{"formula": "m-zirconium(IV) oxide", "case": "Cl_O–Ta_Zr", "xc": "HSE06", "metastable transition level ε(+3/+4) measured from the VBM [eV]": 0.67, "metastable transition level ε(+3/+4) measured down from the CBM [eV]": 4.53, "metastable transition level ε(+2/+3) measured from the VBM [eV]": 0.13, "metastable transition level ε(+2/+3) measured down from the CBM [eV]": 5.08, "metastable transition level ε(−1/0) measured from the VBM [eV]": 5.05, "metastable transition level ε(−1/0) measured down from the CBM [eV]": 0.16}
{"formula": "CsYTe3O8", "sg": "R-3", "xc": "r2SCAN", "remark": "has imaginary modes", "minimum phonon frequency (negative if imaginary) [1/cm]": -46, "max. phonon frequency [1/cm]": 835}
{"formula": "potassium protactinium osmium oxide K2PaOsO6", "sg": "Fm-3m", "xc": "HSE06", "calculated Eg^dir [eV]": 2.18}
{"formula": "BaLaZnRuO6", "sg": "I-4", "xc": "r2SCAN", "energy above the ground-state hull [meV/atom]": 21, "energy of cohesion [eV per atom]": 5.43, "crystal density [g/cm3]": 7.01}
{"formula": "Y6MoO12", "sg": "R-3", "case": "Mg on Y's site, in the growth that favours it most", "xc": "r2SCAN with HSE06 band edges", "remark": "further charges may be stable", "formation energy with the Fermi level at midgap [eV]": 1.23}
{"formula": "molybdic anhydride", "sg": "P6/mmm", "xc": "r2SCAN", "remark": "has imaginary modes", "ion-clamped dielectric constant": 9.63, "optical refractive index": 3.10, "double refraction": 0.267, "reflectance in the transparent region below the gap": 0.263, "electronic part of the polarisability (αel) [Å³ per formula unit]": 10.5, "highest infrared-active longitudinal optical mode frequency [1/cm]": 857, "experiment": "MoO3 (Pnma): electronic permittivity = 5.31, refractive index = 2.3"}
{"formula": "lithium erbium yttrium selenide Li3Er2YSe6", "sg": "C2/m", "xc": "r2SCAN", "remark": "4f levels left out", "energy above the ground-state hull [meV/atom]": 0.0, "crystal density [g/cm3]": 5.56}
{"formula": "Ta3Sn", "sg": "Pm-3n", "case": "at 300 K", "xc": "r2SCAN", "cubic anharmonic force as a percentage of the harmonic force at classical thermal displacements": 13, "percent 4-phonon contribution to τ⁻¹ of heat-carrying phonons": 12, "coherences' conductivity κC as a percentage of total lattice thermal conductivity": 4}
{"formula": "Y5Ir4Sn intermetallic", "sg": "P4/mmm", "xc": "r2SCAN", "4d orbital population per Y atom (occupied states)": 2.1, "centroid of the occupied Y 4d PDOS (EF = 0) [eV]": -2.84, "5d orbital population per Ir atom (occupied states)": 8.1, "centroid of the occupied Ir 5d PDOS (EF = 0) [eV]": -2.66, "5s orbital population per Sn atom (occupied states)": 1.4, "centroid of the occupied Sn 5s PDOS (EF = 0) [eV]": -7.37}
{"formula": "barium uranium nitride Ba2UN3", "sg": "Cmme", "xc": "r2SCAN shifted to the HSE06 gap", "calculated absorption onset relative to the band gap [eV]": 0.49, "lowest photon energy with direct absorption coefficient α_dir ≥ 10 μm⁻¹ [eV]": 1.33, "α_dir(589 nm) [per μm]": 24, "ideal PCE at 0.5 μm absorber thickness (direct transitions only) [%]": 14.3}
{"formula": "LaCoAl4 intermetallic", "sg": "Pmma", "case": "valence-band holes", "xc": "HSE06 with spin–orbit coupling", "thermopower at 600 K for a doping level of 1e+18 cm⁻³ [uV/K]": -14, "thermopower at 600 K for a doping level of 1e+19 cm⁻³ [uV/K]": -14, "thermopower at 600 K for a doping level of 1e+20 cm⁻³ [uV/K]": -9, "thermopower at 600 K for a doping level of 1e+21 cm⁻³ [uV/K]": 29}
{"formula": "rubidium holmium erbium telluride Rb3Ho2ErTe6", "sg": "C2/m", "xc": "r2SCAN+rVV10", "remark": "4f levels left out", "energy above the ground-state hull [meV/atom]": 0.0, "crystal density [g/cm3]": 5.81}
{"formula": "barium calcium oxide Ba3CaO4", "sg": "Amm2", "xc": "the RPA on formation and cohesion (on r2SCAN's orbitals)", "cohesive energy E_coh from ACFDT-RPA [eV per atom]": 4.90, "formation energy from exact exchange plus RPA correlation (EXX+RPA) [eV per atom]": -2.80}
{"formula": "cesium lanthanum indium iodide CsLaIn2I6", "sg": "R3", "xc": "PET-OMAD-S+D3(BJ) (machine-learned potential)", "elastic stiffness coefficient c11 [GPa]": 13.80, "elastic stiffness coefficient c12 [GPa]": 14.38, "elastic stiffness coefficient c13 [GPa]": 10.31, "elastic stiffness coefficient c33 [GPa]": 10.65, "elastic stiffness coefficient c44 [GPa]": 0.96}
{"formula": "lithium metaniobate", "sg": "R3m", "xc": "r2SCAN", "energy above the ground-state hull [meV/atom]": 102, "energy of cohesion [eV per atom]": 6.00, "crystal density [g/cm3]": 3.95, "experiment": "LiNbO3 (trigonal 3m, R3c): density = 4.64 g/cm³ (single crystal)"}
{"formula": "SrCaP2", "sg": "P-62m", "xc": "HSE06", "calculated Eg^dir [eV]": 1.83, "calculated Eg (with SOC) [eV]": 1.12}
{"formula": "TiIrPtZn", "sg": "I-4m2", "xc": "r2SCAN", "unscreened Drude ħω_p [eV]": 5.25, "lowest principal unscreened plasma frequency [eV]": 2.91, "lowest plasmon energy ħω_pl [eV]": 13.66, "solar absorptivity of the opaque material [%]": 43, "T_lum (film thickness 10 nm) [%]": 15, "energy width ΔE of the hyperbolic window [eV]": 0.84}
{"formula": "Ti4MoCo3 intermetallic", "sg": "P4/mmm", "xc": "r2SCAN", "shear modulus μ [GPa]": 65}
{"formula": "barium thallium indium phosphide Ba4Tl3InP4", "sg": "Cm", "xc": "PET-OMat-S (machine-learned potential)", "minimum optical phonon frequency ω_min at the Γ point (imaginary modes negative) [1/cm]": 39.22}
{"formula": "inverse spinel magnesium ferrite", "sg": "Imma", "xc": "HSEsol", "ion-clamped dielectric constant": 4.76}
{"formula": "Pt on GaSb(001)", "xc": "r2SCAN", "energy per unit interface area [J/m2]": -1.38}
{"formula": "Nd(IO3)3", "sg": "P21/c", "case": "Eu on Nd's site", "xc": "r2SCAN with HSE06 band edges", "E_ZPL (hole capture, initial charge -1) [eV]": 3.21, "dFC (hole capture, initial charge state -1) [eV]": 0.48, "avg. phonon energy (h⁺ capture at q = -1) [meV]": 55, "lower limit of the Huang-Rhys parameter for hole capture at q = -1": 8.7, "classical barrier for nonradiative hole capture in charge state -1 [eV]": 3.85, "emission peak energy for radiative hole capture in charge state -1 [eV]": 2.73}
{"formula": "scandium gallium nitride ScGa7N8", "sg": "Cm", "xc": "r2SCAN shifted to the HSE06 gap", "index of refraction at 589 nm for light polarized perpendicular to the ab-plane": 2.33, "index of refraction along b at a wavelength of 589 nm": 2.34, "real part of the refractive index for E ∥ a at 589 nm": 2.35}
{"formula": "potassium rhodium fluoride KRhF6", "sg": "R-3", "xc": "r2SCAN and HSE06", "wavenumber of the most intense infrared band [1/cm]": 640, "absolute infrared intensity of the most intense band [km/mol]": 828, "IR intensity summed over all modes [km/mol]": 1576, "highest infrared-active longitudinal optical mode frequency [1/cm]": 698}